First-principles data

## AmBr2F (space group Cm)
r2SCAN+rVV10 results
theoretical least direct gap: 0.53 eV
theoretical band gap with spin-orbit coupling: 0.40 eV